Simulation summary

With HSE, we obtain for γ-Ni31Si12 a single-crystal elastic constant C33 of 298 GPa, a single-crystal elastic constant C44 of 64.9 GPa and a single-crystal elastic constant C66 of 69.2 GPa.